r2SCAN meta-GGA predicts that Au$_{2}$CdGeS$_{4}$ (Pmn2$_{1}$) has a cell volume (Z = 2) of 373.6 Å³.